C₁₇H₁₄O₃ (P1̄) / r2SCAN+rVV10 / occupation n_2p per C atom: 2.7 / mean energy of the filled carbon 2p states measured from the valence band edge: -5.13 eV / occupation n_1s per H atom: 0.7 / mean energy of the filled hydrogen 1s states measured from the valence band edge: -5.84 eV / occupation n_2p per O atom: 4.3 / mean energy of the filled oxygen 2p states measured from the valence band edge: -4.26 eV
HfMoP (P6̄2m) / r²SCAN / occupation n_5d per Hf atom: 3.1 / occupied Hf 5d band centre relative to E_F: -2.87 eV / occupation n_4d per Mo atom: 5.5 / occupied Mo 4d band centre relative to E_F: -2.26 eV / occupation n_3p per P atom: 3.5 / occupied P 3p band centre relative to E_F: -4.76 eV
Cd₂GeS₄ (I4̄2m) / r2SCAN+rVV10 / occupation n_4d per Cd atom: 10 / mean energy of the filled cadmium 4d states measured from the valence band edge: -7.47 eV / occupation n_4s per Ge atom: 1.2 / mean energy of the filled germanium 4s states measured from the valence band edge: -9.93 eV / occupation n_4p per Ge atom: 2.2 / occupation n_3p per S atom: 4.9
C₁₆H₁₆O₅ (P2₁) / r2SCAN+rVV10 / occupation n_2p per C atom: 2.7 / mean energy of the filled carbon 2p states measured from the valence band edge: -5.55 eV / occupation n_1s per H atom: 0.6 / mean energy of the filled hydrogen 1s states measured from the valence band edge: -6.12 eV / occupation n_2p per O atom: 4.5 / mean energy of the filled oxygen 2p states measured from the valence band edge: -5.35 eV
Cs3AcPu2S6 (C2/m) / r2SCAN+rVV10 / occupation n_5p per Cs atom: 5.9 / mean energy of the filled cesium 5p states measured from the valence band edge: -9.18 eV / occupation n_6d per Ac atom: 1.7 / occupation n_5f per Ac atom: 0.4 / mean energy of the filled actinium 5f states measured from the valence band edge: -2.93 eV / occupation n_6d per Pu atom: 2.0
La₃Au₂Zn₂Si₄ (Immm) / r²SCAN / occupation n_5d per La atom: 2.2 / occupied La 5d band centre relative to E_F: -2.76 eV / occupation n_4f per La atom: 0.2 / occupied La 4f band centre relative to E_F: -2.10 eV / occupation n_5d per Au atom: 9.5 / occupied Au 5d band centre relative to E_F: -5.63 eV
TiPt₇ (I4/mmm) / r²SCAN / occupation n_3d per Ti atom: 2.7 / occupied Ti 3d band centre relative to E_F: -3.26 eV / occupation n_5d per Pt atom: 8.9 / occupied Pt 5d band centre relative to E_F: -3.64 eV
C₁₁H₁₁N₃O₇ (P1̄) / r2SCAN+rVV10 / occupation n_2p per N atom: 3.8 / mean energy of the filled nitrogen 2p states measured from the valence band edge: -4.32 eV